First-principles data

r2SCAN+rVV10 predicts that a (1 0 1)-oriented surface of Ba4AuGa (space group P4/mmm, #123) (outermost layer a half-occupied layer of AuGa, subsurface 2 Ba) has a γ_surf of 0.6 J m⁻².

r2SCAN meta-GGA predicts that a (1 1 0)-oriented surface of ordered In0.5Al0.5As (space group Pna21, #33) has a γ_surf of 0.6 J m⁻².

r2SCAN meta-GGA predicts that a (1 1 0)-oriented surface of Li2AgSb (space group F-43m, #216) (outermost layer Li2AgSb, subsurface Li2AgSb) has a γ_surf of 0.5 J m⁻².

r2SCAN meta-GGA gives a (1 0 0)-oriented surface of CaIn4Pb4 (space group I4/mmm, #139) a γ_surf of 0.3 J m⁻².

r2SCAN meta-GGA gives a (1 1 1)-oriented surface of G-phase Zr6Ni7Al16 (nonmagnetic calculation) a γ_surf of 1.9 J m⁻².

r2SCAN meta-GGA gives a (3 1 0)-oriented surface of pretulite (ScPO4) a γ_surf of 0.9 J m⁻².

r2SCAN meta-GGA predicts that the (110) surface of Pb2Sb2O7 (space group Ima2) (remark: may be polar) has a γ_surf of 1.0 J m⁻².

r2SCAN meta-GGA gives a (1 0 1)-oriented surface of ScRu2B2 (space group Fddd, #70) a γ_surf of 2.1 J m⁻².

r2SCAN meta-GGA predicts that a (1 0 3)-oriented surface of VBe4 (space group I4/mmm, #139) has a γ_surf of 2.3 J m⁻².

DFT-LDA gives a (1 1 0)-oriented surface of Fe2Pd3Au (space group P4/mmm, #123) (5.8 Å thick film) (remark: doubtful: it includes the strain energy of another functional's geometry) a γ_surf of 2.3 J m⁻².

r2SCAN+SOC predicts that a (11-20)-oriented surface of AuAgCuIn (space group P3m1, #156) (8.9 Å thick film) (remark: doubtful: it includes the strain energy of another functional's geometry) has a γ_surf of 0.6 J m⁻².

r2SCAN meta-GGA gives a (1 1 1)-oriented surface of double perovskite Ba2MgUO6 (outermost layer a half-occupied layer of Mg, subsurface BaO3) a γ_surf of 1.1 J m⁻².

r2SCAN meta-GGA gives a (2 3 0)-oriented surface of LiZn2GaO4 (space group Pmn21, #31) a γ_surf of 1.1 J m⁻².

HISS gives a (11-20)-oriented surface of Mo4GaGeC2 (space group P-6m2, #187) (4.6 Å thick film) (remark: doubtful: it includes the strain energy of another functional's geometry) a γ_surf of 2.2 J m⁻².

r2SCAN meta-GGA gives a (0 0 1)-oriented surface of Ba2Cd(BO3)2 (space group C2/m, #12) (outermost layer Ba, subsurface 2 O) a γ_surf of 0.4 J m⁻².

r2SCAN meta-GGA gives a (1 0 0)-oriented surface of Li2CuAl (space group F-43m, #216) a γ_surf of 1.1 J m⁻².

r2SCAN+rVV10 predicts that a (1 0 1)-oriented surface of TiMoCo2Ge2 (space group I-42d, #122) (nonmagnetic calculation) has a γ_surf of 3.0 J m⁻².

r2SCAN meta-GGA gives the (001) surface of Zr2Nb2C3 (space group C2/m) (ending in Nb over C) a γ_surf of 2.3 J m⁻².

PET-MAD-S 1.6 (machine-learned potential) predicts that a (1 1 0)-oriented surface of Au5Zn4Al (space group P4/mmm, #123) (6.7 Å thick film) has a γ_surf of 0.8 J m⁻².

r2SCAN+rVV10 predicts that the (10-12) surface of NiAs-type VP (space group P63/mmc) has a γ_surf of 2.1 J m⁻².

In the lab, ZrC (Fm-3m) shows a mean surface energy of 0.9 J/m². r2SCAN meta-GGA gives a (1 0 0)-oriented surface of rock-salt ZrC a γ_surf of 1.7 J m⁻².

r2SCAN meta-GGA gives a (1 2 0)-oriented surface of PrInO3 (space group Pnma, #62) a γ_surf of 1.4 J m⁻².

r2SCAN meta-GGA gives a (1 -1 1)-oriented surface of Zn4Ti3Ge3O16 (space group P1, #1) (remark: may be polar) a γ_surf of 1.1 J m⁻².

r2SCAN meta-GGA predicts that a (1 1 0)-oriented surface of Li12Mg3Hf2Zr7N18 (space group Cm, #8) has a γ_surf of 1.8 J m⁻².